Computed values

Formula  Symmetry  Method  Result
Al$_{5}$Ir$_{2}$Sr  Immm, orthorhombic  r2SCAN  resistivity times mean free path along worst axis 18.3 ×10⁻¹⁶ Ω m²
SnLa$_{2}$Si  P2$_{1}$/m, monoclinic  r2SCAN  resistivity times mean free path along worst axis 76.3 ×10⁻¹⁶ Ω m²
MnPd3Sb  P4/mmm  r2SCAN  resistivity times mean free path along worst axis 18.6 ×10⁻¹⁶ Ω m²; spin polarisation of current 50 %
Y3CoSi3  C2/m  r2SCAN  resistivity times mean free path along worst axis 75.9 ×10⁻¹⁶ Ω m²